{"compound": "monoclinic KCe(CO₃)₂", "space_group": "C2/c, no. 15", "method": "r²SCAN+U", "average electron effective mass [m_e]": 47.00}
{"compound": "orthorhombic K₂CuP", "space_group": "Cmcm, no. 63", "method": "r²SCAN+rVV10", "average electron effective mass [m_e]": 0.41}
{"compound": "Na2SrCeO4", "space_group": "P2/m", "method": "r2SCAN", "average electron effective mass [m_e]": 28.00}
{"compound": "monoclinic calcium sulfite", "space_group": "P2₁/m, no. 11", "method": "r2SCAN", "average electron effective mass [m_e]": 1.10}
{"compound": "rhombohedral K₂SrBe₂Cl₈", "space_group": "R3̄m, no. 166", "method": "r2SCAN", "average electron effective mass [m_e]": 0.56}
{"compound": "trigonal GaAlN₂", "space_group": "P3m1, no. 156", "method": "r2SCAN", "average electron effective mass [m_e]": 0.25}
{"compound": "orthorhombic LiTl₂NbS₄", "space_group": "Fddd, no. 70", "method": "r²SCAN+rVV10", "average electron effective mass [m_e]": 1.30}
{"compound": "orthorhombic Cs₃AuGe₄", "space_group": "Pmmn, no. 59", "method": "r2SCAN", "average electron effective mass [m_e]": 0.69}